Calculated properties

At the r²SCAN level, barium platinate (P6_3mc, No. 186) shows a shear modulus of 27.7 GPa, a modulus of elasticity of 73.6 GPa, a ν of 0.33, a calculated density of 8.07 g cm⁻³, a bulk modulus (K) of 68.5 GPa and a Ranganathan–Ostoja-Starzewski anisotropy index of 4.4.
According to r2SCAN+rVV10, Y2Ag2Te3Se (Cm, No. 8) has a shear modulus of 24.2 GPa, a modulus of elasticity of 62.5 GPa, a ν of 0.29, a calculated density of 6.35 g cm⁻³, a bulk modulus (K) of 50.5 GPa and a Ranganathan–Ostoja-Starzewski anisotropy index of 0.64.
At the r²SCAN level, GaTi4N2S (P-6m2, No. 187) shows a shear modulus of 119 GPa, a modulus of elasticity of 290 GPa, a ν of 0.22, a calculated density of 5.32 g cm⁻³, a bulk modulus (K) of 176 GPa and a Ranganathan–Ostoja-Starzewski anisotropy index of 0.08.
At the r²SCAN level, Ba8Sr8Ca7GdTaMo7O48 (P1) shows a shear modulus of 59 GPa and a modulus of elasticity of 153 GPa.